First-principles data

DFT-PBE predicts that ScCuFe2S4 in P4/mmm, #123 has a volume of the conventional unit cell of 129.2 Å³, a number of atoms in the cell of 8 and a volume per atom of 16.14 Å³.